crystal & space group & method & separation ΔE between the top valence band and the next lower band at the hole band edge [eV] \\
\hline
AlGa$_3$N$_4$ & Pm & a calculation of effective masses (r2SCAN on HSE06's structure, without spin-orbit coupling) & 0.03 \\